{"compound": "rhombohedral Na4Y3BiO8", "space_group": "R-3m, no. 166", "method": "r2SCAN", "effective hole mass parallel to the ab plane [mₑ]": 1.3, "m_h* (∥ c) [mₑ]": 19}
{"compound": "monoclinic NaGaTeO5", "space_group": "C2/c, no. 15", "method": "r2SCAN", "hole effective mass m_h* at 9° to the [101] axis [mₑ]": 1.6, "effective mass of holes in the b direction [mₑ]": 3.0, "hole effective mass m_h* at 3° to the [10−1] axis [mₑ]": 3.6}
{"compound": "trigonal RbAgTeCl6", "space_group": "P312, no. 149", "method": "r2SCAN+rVV10", "effective hole mass parallel to the ab plane [mₑ]": 13, "m_h* (∥ c) [mₑ]": 23}
{"compound": "orthorhombic Na2ZnS2", "space_group": "Ibam, no. 72", "method": "r2SCAN", "m_h* (∥ c) [mₑ]": 1.3, "effective mass of holes in the b direction [mₑ]": 1.6, "a-axis hole mass m_h,a [mₑ]": 2.2}
{"compound": "monoclinic Ca2Ti6O11N2", "space_group": "Cm, no. 8", "method": "r2SCAN", "hole effective mass perpendicular to the ab plane [mₑ]": 12, "a-axis hole mass m_h,a [mₑ]": 14, "effective mass of holes in the b direction [mₑ]": 20}
{"compound": "AuVSe2", "space_group": "P63/mmc", "method": "r2SCAN", "effective hole mass parallel to the ab plane [mₑ]": 2.8, "m_h* (∥ c) [mₑ]": 8.4}
{"compound": "Rb5SbO4Br2", "space_group": "Amm2", "method": "r2SCAN+rVV10", "m_h* (∥ c) [mₑ]": 2.1, "effective mass of holes in the b direction [mₑ]": 6.0}
{"compound": "Li2Ni2PtO6", "space_group": "C2/m", "method": "r2SCAN+U", "effective mass of holes in the b direction [mₑ]": 1.8, "hole effective mass m_h* at 2° to the [101] axis [mₑ]": 1.9, "hole effective mass m_h* at 3° to the [10−1] axis [mₑ]": 5.4}
{"compound": "rhombohedral Rb2Pb(OH)6", "space_group": "R-3, no. 148", "method": "r2SCAN", "effective hole mass parallel to the ab plane [mₑ]": 9.3, "m_h* (∥ c) [mₑ]": 3.3}
{"compound": "orthorhombic Rb2Pt3Te4", "space_group": "Fmmm, no. 69", "method": "r2SCAN+rVV10", "effective mass of holes in the b direction [mₑ]": 0.34, "m_h* (∥ c) [mₑ]": 0.42, "a-axis hole mass m_h,a [mₑ]": 3.2}
{"compound": "tetragonal RbCuMnTe2", "space_group": "I-4m2, no. 119", "method": "r2SCAN+rVV10", "effective hole mass parallel to the ab plane [mₑ]": 0.47}
{"compound": "rhombohedral SrPb3Br8", "space_group": "R-3m, no. 166", "method": "r2SCAN+rVV10", "effective hole mass parallel to the ab plane [mₑ]": 1.2, "m_h* (∥ c) [mₑ]": 1.8}
{"compound": "monoclinic NdBiI6", "space_group": "C2, no. 5", "method": "r2SCAN+rVV10", "hole effective mass m_h* at 7° to the [101] axis [mₑ]": 1.2, "hole effective mass m_h* at 8° to the [10−1] axis [mₑ]": 1.9, "effective mass of holes in the b direction [mₑ]": 3.1}
{"compound": "triclinic C34H28N6O2", "space_group": "P-1, no. 2", "method": "r2SCAN+rVV10", "hole effective mass m_h* at 10° to the [01−1] axis [mₑ]": 1.9, "hole effective mass m_h* at 9° to the [011] axis [mₑ]": 6.0, "m* of holes at 4° from the normal to (100) [mₑ]": 25}
{"compound": "orthorhombic RbFeCr2O8", "space_group": "Pnma, no. 62", "method": "r2SCAN+U", "effective mass of holes in the b direction [mₑ]": 4.0, "a-axis hole mass m_h,a [mₑ]": 13, "m_h* (∥ c) [mₑ]": 42}
{"compound": "monoclinic Ag2InGaTe2Se2", "space_group": "C2, no. 5", "method": "r2SCAN+rVV10", "hole effective mass at 17 degrees from the crystallographic c direction [mₑ]": 0.61, "effective mass of holes in the b direction [mₑ]": 0.65, "m* of holes at 17° from the normal to (100) [mₑ]": 0.78}
{"compound": "trigonal ZnBeTe2", "space_group": "P3m1, no. 156", "method": "r2SCAN+rVV10", "effective hole mass parallel to the ab plane [mₑ]": 0.55, "m_h* (∥ c) [mₑ]": 1.1}
{"compound": "YAgW2O8", "space_group": "P1", "method": "r2SCAN", "hole effective mass m_h* at 19° to the [10−1] axis [mₑ]": 2.0, "hole mass 19° off the a-axis [mₑ]": 4.8, "hole effective mass at 17° from the normal to the ac plane [mₑ]": 11}
{"compound": "diboron trioxide-I", "method": "r2SCAN", "effective hole mass parallel to the ab plane [mₑ]": 9.4, "m_h* (∥ c) [mₑ]": 8.7}
{"compound": "C15H17N3O4S", "space_group": "P21", "method": "r2SCAN+rVV10", "effective mass of holes in the b direction [mₑ]": 5.1, "hole effective mass m_h* at 6° to the [101] axis [mₑ]": 20, "hole effective mass m_h* at 17° to the [10−1] axis [mₑ]": 32}
{"compound": "triclinic K2Cu2Cl7", "space_group": "P-1, no. 2", "method": "r2SCAN+rVV10", "hole effective mass m_h* at 25° to the [101] axis [mₑ]": 1.1, "m_h* (16° from b) [mₑ]": 6.4, "hole effective mass m_h* at 29° to the [1−1−1] axis [mₑ]": 21}
{"compound": "monoclinic Bi2SnS4", "space_group": "C2/m, no. 12", "method": "r2SCAN+rVV10", "hole effective mass perpendicular to the ab plane [mₑ]": 0.48, "effective mass of holes in the b direction [mₑ]": 0.50, "a-axis hole mass m_h,a [mₑ]": 0.87}
{"compound": "tetragonal zinc orthosilicate (Zn2SiO4)", "space_group": "I-42m, no. 121", "method": "r2SCAN", "effective hole mass parallel to the ab plane [mₑ]": 2.2, "m_h* (∥ c) [mₑ]": 1.6}
{"compound": "trigonal RbCdInBr6", "space_group": "P312, no. 149", "method": "r2SCAN+rVV10", "effective hole mass parallel to the ab plane [mₑ]": 3.6}